First-principles data

According to r2SCAN+rVV10, orthorhombic BaSrMgAsP (Cmc21, no. 36) has a m_h* (∥ a) of 0.48 m_0, a m_h* along b of 1.2 m_0 and a hole effective mass along [001] of 2.0 m_0.
According to r2SCAN, tetragonal Al2SiS (I-42d, no. 122) has a modulus of rigidity (G) of 38.4 GPa, an elastic modulus of 97.7 GPa, a Poisson's ratio σ of 0.27, a mass per unit volume of 2.19 g/cm³, a bulk modulus under hydrostatic loading of 71.5 GPa and an A^U of 0.62.
According to r2SCAN, TiV2Tc2 (P4/mmm) has a mean formation energy of a set of vacancies of 2.95 eV.
According to r2SCAN with HSE06 band edges, interstitial hydrogen in rhombohedral Ag2Cd3P10 (R3m, no. 160) has a charge-state transition level (1+/1−) referenced to the VBM of 1.06 eV and a charge-state transition level (1+/1−) under the CBM of 0.46 eV.
According to r2SCAN+rVV10 with HSE06 band edges, Se on Cl's site in AuCl (I41/amd) (in equilibrium with the phases into which the crystal would decompose) has a formation energy at the VBM for charge state 0 of 0.91 eV and a formation energy at the VBM for charge state -1 of 2.02 eV.
According to r2SCAN, PtInSn (F-43m) has a calculated bandgap of 0.00 eV.
At the r2SCAN level, rhombohedral Ba2MgB6O12 (R-3, no. 148) shows a modulus of rigidity (G) of 35 GPa and an elastic modulus of 89 GPa.
According to r2SCAN with HSE06 band edges, Ta vacancy in CsBa2Ta3O10 (P4/mmm) (site 1d at 0.5 0.5 0.5, in the growth that favours it most) has a formation energy at the VBM for charge state -1 of 8.79 eV, a formation energy at the VBM for charge state -2 of 10.19 eV, a formation energy at the VBM for charge state -3 of 12.03 eV, a formation energy at the VBM for charge state -4 of 12.91 eV and a formation energy at the VBM for charge state -5 of 14.51 eV.
At the r2SCAN level, tetragonal Pt12Zn3Ga (P4/mmm, no. 123) shows an imaginary part of the interband dielectric function at 3 eV of 14 and an imaginary part of the interband dielectric function at 5 eV of 5.4.
According to r2SCAN+rVV10, orthorhombic Ba2MnAlTe5 (Cmc21, no. 36) has a Bader volume averaged over Ba sites of 28.5 Å^3, a Bader volume averaged over Mn sites of 14.9 Å^3, a Bader volume averaged over Al sites of 8.5 Å^3 and a Bader volume averaged over Te sites of 45.4 Å^3.
According to r2SCAN, rhombohedral Hf2VIr3 (R-3m, no. 166) has a small-sphere absorption in water over the 400–700 nm range of 9.5 μm²/μm³ and a small-sphere absorption in water over the 700–1350 nm range of 3.2 μm²/μm³.
According to r2SCAN, LiYbF4 (I41/a) (at 600 K) has a κ_ph ∥ a of 2.6 W/m-K, a phonon thermal conductivity along b of 2.6 W/m-K and a κ_lat (c axis) of 3.0 W/m-K.
According to r2SCAN+U, Ti2GeO6 (C2/m) has a mass per unit volume of 4.38 g/cm³ and an energy above the convex hull of competing phases of 31 meV atom⁻¹.
At the r2SCAN+U+rVV10 level, TlNiVBr6 (C2) shows a calculated smallest direct gap of 1.33 eV and a calculated E_g^SOC of 1.21 eV.
At the r2SCAN level, orthorhombic Sc5CoAu2 (Pbam, no. 55) shows a main component V_zz of the EFG tensor at Co of 14.0 ×10²¹ V/m², an electric field gradient asymmetry η at the cobalt nucleus of 0.07, a Co quadrupolar coupling constant C_Q (absolute value) of 142 MHz and a highest ν_NQR(Co) of 30.4 MHz.
At the r2SCAN level, CsPuTeO6 (Imma) shows an ω_max of 796 cm-1, a mean vibrational frequency of 313 cm-1, a Debye temperature from the first moment of the phonon density of states of 601 K, a widest phononic band gap of 0 cm-1, an E_ZPE of 58.3 meV atom⁻¹ and a specific heat c_v at 298 K of 0.298 J g⁻¹ K⁻¹.
According to r2SCAN, GaAl2 (Fddd) has a formation energy from the elements of 0.09 eV atom⁻¹.
According to PET-OMat-S (machine-learned potential), cubic ordered Zn0.75Hg0.25S (P-43m, no. 215) has a formation energy from the elements of -0.63 eV atom⁻¹.
At the r2SCAN level, monoclinic Mg6Ga2Al (C2/m, no. 12) shows an imaginary part of the interband dielectric function at 3 eV of 6.1 and an imaginary part of the interband dielectric function at 5 eV of 1.2.
According to r2SCAN, cubic LaPt4Si12 (Im-3, no. 204) has a main component V_zz of the EFG tensor at La of 0.00 ×10²¹ V/m², a main component V_zz of the EFG tensor at Si of 2.19 ×10²¹ V/m² and an electric field gradient asymmetry η at the silicon nucleus of 0.98.
According to r2SCAN, orthorhombic Ti3Ni4Si4 (Immm, no. 71) has a bulk modulus of 188 GPa.
According to r2SCAN+rVV10, orthorhombic GeS2 (Fdd2, no. 43) (T = 600 K) has a third- to second-order force ratio F_3/F_2 in percent at classical thermal displacements of 23, a percent of heat-carrying phonon scattering due to four-phonon processes of 48 and a percentage contribution of tunneling to thermal conductivity of 47.
According to r2SCAN, orthorhombic Hf3Ga5 (Cmcm, no. 63) has an electronic density of states at the Fermi level N(E_F) of 0.34 per eV per atom.
At the r2SCAN with HSE06 band edges level, a carbon-on-oxygen substitution in bixbyite Sc2O3 (in the growth limit that most favours this defect) shows a formation energy at the VBM for charge state +4 of -6.90 eV, a formation energy at the VBM for charge state +3 of -4.45 eV, a formation energy at the VBM for charge state +2 of -1.93 eV, a formation energy at the VBM for charge state +1 of 0.94 eV, a formation energy at the VBM for charge state -1 of 7.15 eV and a formation energy at the VBM for charge state -2 of 10.96 eV.